Simulation summary

1. double perovskite Sr₂CdTeO₆: r2SCAN+U, scaled to measurement Mn²⁺ emission energy (r2SCAN+U) 2.21 eV
2. ZnInBr₃ (Pnma): r2SCAN+U, scaled to measurement Mn²⁺ emission energy (r2SCAN+U) 1.88 eV